Computed values

DFT-LDA run on MoFeCoPb (space group F-43m, No. 216) finished: unit cell volume (16 atoms) = 222.4 Å³
r²SCAN run on Mg4Te3O (space group P-43m, No. 215) finished: unit cell volume (Z = 1) = 210.5 Å³, volume per atom = 26.32 Å³
MACE-MPA-0 (machine-learned potential) run on HfTiW2Si4 (space group Pmmm, No. 47) finished: unit cell volume (8 atoms) = 119.9 Å³
r²SCAN run on W3Pt (space group P2/m, No. 10) finished: unit cell volume = 63.07 Å³, number of atoms in the cell = 4
r²SCAN run on NaB2F7 (space group C2, No. 5) finished: unit cell volume = 285.0 Å³, number of atoms in the cell = 20
SevenNet-0 (machine-learned potential) run on LiMn2IO6 (space group R3) finished: unit cell volume (hexagonal axes) = 360.5 Å³, number of formula units Z = 3
r²SCAN run on HfNbMoN3 (space group R3, No. 146) finished: unit cell volume (hexagonal axes) = 195.8 Å³, number of formula units Z = 3
PW91 run on TaSi (space group Cmmm) finished: unit cell volume (Z = 2) = 63.73 Å³
r²SCAN run on ScHfN2 (space group I41/amd) finished: unit cell volume = 182.9 Å³, number of atoms in the cell = 16, volume per atom = 11.43 Å³
r²SCAN run on BaSr2Zn3 (space group P4/mmm, No. 123) finished: unit cell volume = 184.6 Å³, number of atoms in the cell = 6
PBE+D3 run on Ba2Ag2PAs (space group P-6m2, No. 187) finished: unit cell volume = 162.6 Å³, number of formula units Z = 1
GGA-PBE run on Cd2SeTe (space group P3m1, No. 156) finished: unit cell volume = 132.3 Å³, number of formula units Z = 1
PET-OMAD-S (machine-learned potential) run on B2 cesium chloride finished: unit cell volume (Z = 1) = 67.09 Å³, volume per atom = 33.54 Å³
r²SCAN run on Zn2PdO3 (space group P4_2/mmc, No. 131) finished: unit cell volume (Z = 2) = 145.1 Å³, volume per atom = 12.09 Å³
r²SCAN run on half-Heusler HfCoBi finished: unit cell volume (12 atoms) = 231.9 Å³
PET-OMat-S (machine-learned potential) run on Si3Ge2C3 (space group Fmm2, No. 42) finished: unit cell volume = 430.3 Å³, number of formula units Z = 4
MACE-MPA-0 (machine-learned potential) run on ordered ZnSe0.125Te0.875 (space group R3m, No. 160) finished: unit cell volume (hexagonal axes) = 1396 Å³, number of atoms in the cell = 48
r2SCANh run on sodium bromate (space group P2_13, No. 198) finished: unit cell volume = 294.6 Å³, number of atoms in the cell = 20
r²SCAN run on Sn4Cd3HgS8 (space group P-3m1) finished: unit cell volume = 412.8 Å³, number of formula units Z = 1, volume per atom = 25.80 Å³
r²SCAN run on W2Co3Cu2Ni (space group C2, No. 5) finished: unit cell volume (16 atoms) = 190.8 Å³
r2SCAN+U run on LiFe2(PO4)2 (space group Cm) finished: unit cell volume = 271.2 Å³, number of atoms in the cell = 26
r2SCAN+rVV10 run on IrV2O7 (space group P2_1/c, No. 14) finished: unit cell volume = 815.2 Å³, number of atoms in the cell = 80, volume per atom = 10.19 Å³
vdW-DF2 run on In4N2PAs (space group I-4) finished: unit cell volume = 366.5 Å³, number of atoms in the cell = 16
r²SCAN run on Na2TiTeO6 (space group R-3) finished: unit cell volume (hexagonal axes) = 329.7 Å³, number of formula units Z = 3